Computed values

compound  method  remark  total thermal conductivity at 300 K [W/(m K)]  electronic thermal conductivity at 300 K [W/(m K)]  vibrational thermal conductivity at 300 K [W/(m K)]
a-W76P24  r²SCAN  a learned potential made the glass; this method failed its lab check  4.71  4.19  0.52